## Cs3RbBr2I2 (R-3m)
DFT (PBEsol) results
unit cell volume (hexagonal axes): 1178 Å³
number of formula units Z: 3

## Mo₄Fe₂Si₅ (Ibam)
r2SCAN meta-GGA results
volume of the conventional unit cell: 579.9 Å³
number of formula units Z: 4
volume per atom: 13.18 Å³

## HfZr₄TaNbN₇ (Cm)
PET-MAD-S 1.6 (machine-learned potential) results
conventional cell volume: 327.3 Å³
number of atoms in the cell: 28

## CaFe₄Sb₁₂ (Im3̄)
AM05 results
cell volume V (Z = 2): 742.2 Å³
volume per atom: 21.83 Å³